DFT results

[r2SCAN+U, quasi-harmonic to first order, at constant pressure, with the electrons' part, if any] CsCr(CO3)2 (R-3, rhombohedral): heat capacity at constant pressure at 300 K (r2SCAN+U) = 157 J/(mol K)
[r2SCAN+U, quasi-harmonic to first order, at constant pressure, with the electrons' part, if any] LiNi2FeO4 (I4/mmm): heat capacity at constant pressure at 300 K (r2SCAN+U) = 160.8 J/(mol K)